Simulation summary

## Cr23C6 (Fm-3m), Au substituting for Cr (4-fold site), 1 in 23
PBEsol results
D(E) averaged from about 0.4 eV below to about 0.4 eV above EF: 0.866 states/eV per atom

## tetragonal InN2Zr (P4/mmm)
MS-B86bl results
D(E) averaged from about 0.4 eV below to about 0.4 eV above EF: 0.283 states/eV per atom

## orthorhombic Bi2GaIn8 (Immm)
PBEsol results
D(E) averaged from about 0.4 eV below to about 0.4 eV above EF: 0.441 states/eV per atom

## monoclinic Ba4PPd (P2/m)
PBEsol results
D(E) averaged from about 0.4 eV below to about 0.4 eV above EF: 0.788 states/eV per atom
highest Γ-point phonon frequency of the simulation cell: 207.3 cm-1

## orthorhombic As4Ba2Co3Ir (C222)
PBEsol results
remark: doubtful: it relaxed to a cell whose proportions differ from the given one's by over 8%
D(E) averaged from about 0.4 eV below to about 0.4 eV above EF: 0.706 states/eV per atom
electron spin polarization in an energy window around EF: 6.92 %
Voigt–Reuss–Hill shear modulus: 44.59 GPa
E_Hill: 113.9 GPa
highest Γ-point phonon frequency of the simulation cell: 298.9 cm-1
highest spin magnetic moment among all atomic sites: 0.424 Bohr magnetons

## tetragonal Mo5TaW2 (I4/mmm)
PBEsol results
D(E) averaged from about 0.4 eV below to about 0.4 eV above EF: 0.487 states/eV per atom

## cubic InNY3 (Pm-3m)
vdW-DF3-opt2 results
D(E) averaged from about 0.4 eV below to about 0.4 eV above EF: 0.408 states/eV per atom

## monoclinic Pd3Se7TaTe (Pm), constrained to the Pt3TaTeSe7 lattice
r²SCAN+D3(BJ) results
D(E) averaged from about 0.4 eV below to about 0.4 eV above EF: 0.406 states/eV per atom